Calculated properties

LaCr(AsO₄)₂ (space group P3̄m1) by r²SCAN+U → conduction-band density-of-states effective mass 5.8 m₀, electron effective density of states (Nc) at 300 K 3.5e+20 per cm³, separation between the lowest conduction band and the next one of the same spin 0.18 eV, effective mass of holes 7.4 m₀, hole density-of-states effective mass 12 m₀, NV (300 K) 1e+21 per cm³
CsKNi(CN)4 (space group C2/c) by DFT-r2SCAN → conduction-band density-of-states effective mass 7.9 m₀, electron effective density of states (Nc) at 300 K 5.5e+20 per cm³, energy separation to the next conduction band 0.00 eV, effective mass of holes 14 m₀, hole density-of-states effective mass 16 m₀, NV (300 K) 1.6e+21 per cm³
LaAcNb₂O₈ (space group I4̄) by DFT-r2SCAN → conduction-band density-of-states effective mass 5.9 m₀, electron effective density of states (Nc) at 300 K 3.6e+20 per cm³, energy separation to the next conduction band 0.06 eV, effective mass of holes 3.2 m₀, hole density-of-states effective mass 11 m₀, NV (300 K) 8.7e+20 per cm³
Dy₆TeO₁₂ (space group R3̄) by DFT-r2SCAN → conduction-band density-of-states effective mass 0.79 m₀, electron effective density of states (Nc) at 300 K 1.8e+19 per cm³, energy separation to the next conduction band 1.90 eV, effective mass of holes 3.8 m₀, hole density-of-states effective mass 11 m₀, NV (300 K) 9.6e+20 per cm³
CsCdPdBr₆ (space group C2) by r²SCAN+rVV10 → conduction-band density-of-states effective mass 4.4 m₀, electron effective density of states (Nc) at 300 K 2.3e+20 per cm³, separation between the lowest conduction band and the next one of the same spin 0.26 eV, opposite-spin CB edge relative to the overall CB minimum 0.08 eV, effective mass of holes 8.1 m₀, hole density-of-states effective mass 5.4 m₀
SrNdAl3O7 (space group Cmm2) by DFT-r2SCAN → conduction-band density-of-states effective mass 0.49 m₀, electron effective density of states (Nc) at 300 K 8.5e+18 per cm³, energy separation to the next conduction band 0.70 eV, effective mass of holes 5.5 m₀, hole density-of-states effective mass 6.4 m₀, NV (300 K) 4e+20 per cm³
C₈H₉NO (space group P1̄) by r²SCAN+rVV10 → conduction-band density-of-states effective mass 2.4 m₀, electron effective density of states (Nc) at 300 K 9.5e+19 per cm³, energy separation to the next conduction band 0.24 eV, effective mass of holes 9.1 m₀, hole density-of-states effective mass 13 m₀, NV (300 K) 1.2e+21 per cm³
NiMoO₄ (space group P2₁/c) by r²SCAN+U → conduction-band density-of-states effective mass 12 m₀, electron effective density of states (Nc) at 300 K 1e+21 per cm³, separation between the lowest conduction band and the next one of the same spin 0.00 eV, effective mass of holes 12 m₀, hole density-of-states effective mass 9.3 m₀, NV (300 K) 7.1e+20 per cm³
KCaNpBr₆ (space group P3̄1c) by r²SCAN+rVV10 → conduction-band density-of-states effective mass 24 m₀, electron effective density of states (Nc) at 300 K 2.9e+21 per cm³, separation between the lowest conduction band and the next one of the same spin 0.00 eV, hole density-of-states effective mass 15 m₀, NV (300 K) 1.5e+21 per cm³, ΔE to next VB (same spin) 0.00 eV
K₃TeS₂ (space group P6̄2m) by r²SCAN+rVV10 → conduction-band density-of-states effective mass 2.9 m₀, electron effective density of states (Nc) at 300 K 1.2e+20 per cm³, energy separation to the next conduction band 0.65 eV, effective mass of holes 1.4 m₀, hole density-of-states effective mass 3.8 m₀, NV (300 K) 1.9e+20 per cm³
Ag₃Sc₃TiS₈ (space group R3̄m) by DFT-r2SCAN → conduction-band density-of-states effective mass 4.7 m₀, electron effective density of states (Nc) at 300 K 2.6e+20 per cm³, energy separation to the next conduction band 0.00 eV, effective mass of holes 0.64 m₀, hole density-of-states effective mass 1.9 m₀, NV (300 K) 6.4e+19 per cm³
CH₁₀Cl₃MnNO₂ (space group P2₁/c) by r²SCAN+U+rVV10 → conduction-band density-of-states effective mass 0.57 m₀, electron effective density of states (Nc) at 300 K 1.1e+19 per cm³, separation between the lowest conduction band and the next one of the same spin 0.20 eV, hole density-of-states effective mass 25 m₀, NV (300 K) 3.1e+21 per cm³, ΔE to next VB (same spin) 0.00 eV
BiFeO(AsO₄) (space group P1̄) by r²SCAN+U → conduction-band density-of-states effective mass 1.9 m₀, electron effective density of states (Nc) at 300 K 6.7e+19 per cm³, separation between the lowest conduction band and the next one of the same spin 0.20 eV, hole density-of-states effective mass 24 m₀, NV (300 K) 2.9e+21 per cm³, ΔE to next VB (same spin) 0.00 eV
Ag₂SnF₈ (space group C2/m) by DFT-r2SCAN → conduction-band density-of-states effective mass 7.0 m₀, electron effective density of states (Nc) at 300 K 4.6e+20 per cm³, separation between the lowest conduction band and the next one of the same spin 0.03 eV, effective mass of holes 3.7 m₀, hole density-of-states effective mass 8.4 m₀, NV (300 K) 6.1e+20 per cm³
LiRaYO₃ (space group Cmcm) by DFT-r2SCAN → conduction-band density-of-states effective mass 0.63 m₀, electron effective density of states (Nc) at 300 K 1.3e+19 per cm³, energy separation to the next conduction band 0.73 eV, effective mass of holes 2.5 m₀, hole density-of-states effective mass 3.9 m₀, NV (300 K) 1.9e+20 per cm³
La₅Gd₃O₁₂ (space group P1) by DFT-r2SCAN → conduction-band density-of-states effective mass 0.55 m₀, electron effective density of states (Nc) at 300 K 1e+19 per cm³, separation between the lowest conduction band and the next one of the same spin 0.28 eV, opposite-spin CB edge relative to the overall CB minimum 0.03 eV, effective mass of holes 7.6 m₀, hole density-of-states effective mass 6.0 m₀
YBi₂PuO₈ (space group C2/m) by DFT-r2SCAN → conduction-band density-of-states effective mass 16 m₀, electron effective density of states (Nc) at 300 K 1.6e+21 per cm³, separation between the lowest conduction band and the next one of the same spin 0.00 eV, effective mass of holes 2.0 m₀, hole density-of-states effective mass 3.3 m₀, NV (300 K) 1.5e+20 per cm³
Li2HgCl4 (space group P-42m) by r²SCAN+rVV10 → conduction-band density-of-states effective mass 0.44 m₀, electron effective density of states (Nc) at 300 K 7.3e+18 per cm³, energy separation to the next conduction band 3.47 eV, effective mass of holes 2.3 m₀, hole density-of-states effective mass 5.9 m₀, NV (300 K) 3.6e+20 per cm³
Ag4PbCl6 (space group Cm) by r²SCAN+rVV10 → conduction-band density-of-states effective mass 0.44 m₀, electron effective density of states (Nc) at 300 K 7.3e+18 per cm³, energy separation to the next conduction band 0.96 eV, effective mass of holes 2.6 m₀, hole density-of-states effective mass 7.1 m₀, NV (300 K) 4.7e+20 per cm³
IrF₄ (space group P2₁2₁2₁) by DFT-r2SCAN → conduction-band density-of-states effective mass 5.9 m₀, electron effective density of states (Nc) at 300 K 3.6e+20 per cm³, separation between the lowest conduction band and the next one of the same spin 0.00 eV, opposite-spin CB edge relative to the overall CB minimum 1.30 eV, effective mass of holes 16 m₀, hole density-of-states effective mass 15 m₀
CsPuTe₂ (space group R3̄m) by r²SCAN+rVV10 → conduction-band density-of-states effective mass 13 m₀, electron effective density of states (Nc) at 300 K 1.1e+21 per cm³, separation between the lowest conduction band and the next one of the same spin 0.01 eV, opposite-spin CB edge relative to the overall CB minimum 1.05 eV, effective mass of holes 0.37 m₀, hole density-of-states effective mass 0.34 m₀
K3LaAc2S6 (space group C2/m) by r²SCAN+rVV10 → conduction-band density-of-states effective mass 1.5 m₀, electron effective density of states (Nc) at 300 K 4.7e+19 per cm³, energy separation to the next conduction band 0.28 eV, effective mass of holes 3.6 m₀, hole density-of-states effective mass 4.9 m₀, NV (300 K) 2.7e+20 per cm³
BaCu₂(AsO₄)₂ (space group P1̄) by DFT-r2SCAN → conduction-band density-of-states effective mass 20 m₀, electron effective density of states (Nc) at 300 K 2.2e+21 per cm³, separation between the lowest conduction band and the next one of the same spin 0.00 eV, effective mass of holes 39 m₀, hole density-of-states effective mass 21 m₀, NV (300 K) 2.4e+21 per cm³
GeOSe (space group P4̄) by DFT-r2SCAN → conduction-band density-of-states effective mass 0.38 m₀, electron effective density of states (Nc) at 300 K 5.8e+18 per cm³, energy separation to the next conduction band 0.48 eV, effective mass of holes 1.2 m₀, hole density-of-states effective mass 4.3 m₀, NV (300 K) 2.2e+20 per cm³
BaHoIO₆ (space group P312) by DFT-r2SCAN → conduction-band density-of-states effective mass 0.60 m₀, electron effective density of states (Nc) at 300 K 1.2e+19 per cm³, energy separation to the next conduction band 3.77 eV
Mg(CH₂N₅)₂·4H₂O (space group P1̄) by r²SCAN+rVV10 → conduction-band density-of-states effective mass 6.5 m₀, electron effective density of states (Nc) at 300 K 4.2e+20 per cm³, energy separation to the next conduction band 0.42 eV, effective mass of holes 6.0 m₀, hole density-of-states effective mass 8.5 m₀, NV (300 K) 6.2e+20 per cm³
CsCaI₂Br (space group P4/mmm) by r²SCAN+rVV10 → conduction-band density-of-states effective mass 0.75 m₀, electron effective density of states (Nc) at 300 K 1.6e+19 per cm³, energy separation to the next conduction band 0.18 eV, effective mass of holes 1.2 m₀, hole density-of-states effective mass 2.2 m₀, NV (300 K) 8.1e+19 per cm³
Tl₃NpSb₃S₈ (space group R3̄m) by r²SCAN+rVV10 → conduction-band density-of-states effective mass 0.20 m₀, electron effective density of states (Nc) at 300 K 2.2e+18 per cm³, separation between the lowest conduction band and the next one of the same spin 0.41 eV, effective mass of holes 0.42 m₀, hole density-of-states effective mass 0.53 m₀, NV (300 K) 9.6e+18 per cm³
TlH3F4 (space group R-3c) by DFT-r2SCAN → conduction-band density-of-states effective mass 1.5 m₀, electron effective density of states (Nc) at 300 K 4.8e+19 per cm³, energy separation to the next conduction band 0.43 eV, effective mass of holes 1.8 m₀, hole density-of-states effective mass 1.8 m₀, NV (300 K) 6.1e+19 per cm³
Ca₂LaPaBi₄ (space group P2/m) by r²SCAN+rVV10 → conduction-band density-of-states effective mass 3.4 m₀, electron effective density of states (Nc) at 300 K 1.6e+20 per cm³, energy separation to the next conduction band 0.00 eV, effective mass of holes 0.52 m₀, hole density-of-states effective mass 1.1 m₀, NV (300 K) 2.8e+19 per cm³
BiFeF₆ (space group R3̄) by r²SCAN+U → conduction-band density-of-states effective mass 30 m₀, electron effective density of states (Nc) at 300 K 4.2e+21 per cm³, separation between the lowest conduction band and the next one of the same spin 0.00 eV, effective mass of holes 1.4 m₀, hole density-of-states effective mass 1.5 m₀, NV (300 K) 4.6e+19 per cm³
AcAsO₃ (space group P2₁/m) by DFT-r2SCAN → conduction-band density-of-states effective mass 2.1 m₀, electron effective density of states (Nc) at 300 K 7.7e+19 per cm³, energy separation to the next conduction band 0.84 eV, effective mass of holes 1.3 m₀, hole density-of-states effective mass 2.8 m₀, NV (300 K) 1.2e+20 per cm³